* PbSb4Te7 in P-3m1: rVV10 cell volume V (Z = 1) 412.3 Å³
* In2PdPt in C2/m: PET-OMAD-S (machine-learned potential) unit cell volume (Z = 2) 142.1 Å³, volume per atom 17.77 Å³
* AlAu2CaS4 in I-42m: DFT (PBEsol) conventional cell volume 318.8 Å³, number of atoms in the cell 16
* α-Cr2Ti: hybrid DFT (HSE06) volume of the conventional unit cell (24 atoms) 311.3 Å³
* AlIn2BSb2As2 in Cmm2: PET-OMat-S (machine-learned potential) cell volume V 424.5 Å³, number of atoms in the cell 16
* rock salt InAs: DFT (PBE) volume of the unit cell 190.2 Å³, number of formula units Z 4
* NbNi2Mg in P4/mmm: DFT-LDA cell volume 56.55 Å³, number of formula units Z 1
* 1T-PdTe2: r2SCAN+D4 volume of the unit cell 73.71 Å³, number of formula units Z 1
* CuLaO2 in Pmma: hybrid DFT (HSE06) volume of the unit cell 129.4 Å³, number of atoms in the cell 8, volume per atom 16.17 Å³
* Cu3GeBr2F6 in C2/m: DFT (r2SCAN) unit-cell volume (24 atoms) 363.6 Å³, volume per atom 15.15 Å³
* CaTlBr3 in Pnma: r2SCAN+rVV10 unit cell volume 652.8 Å³, number of atoms in the cell 20, volume per atom 32.64 Å³
* In4Ca in I4/mmm: DFT (r2SCAN) volume of the unit cell (Z = 2) 282.9 Å³, volume per atom 28.29 Å³
* CoMn2 in P-3m1: SevenNet-l3i5 (machine-learned potential) (remark: doubtful) cell volume V (Z = 2) 66.61 Å³
* ZnLi2S2 in P3m1: DFT (r2SCAN) volume of the conventional unit cell 82.60 Å³, number of atoms in the cell 5
* Cu in Fm-3m: DFT (PBE) unit cell volume 47.53 Å³, number of atoms in the cell 4, volume per atom 11.88 Å³
* Co2O3 in C2/m: r2SCAN+U cell volume (20 atoms) 194.6 Å³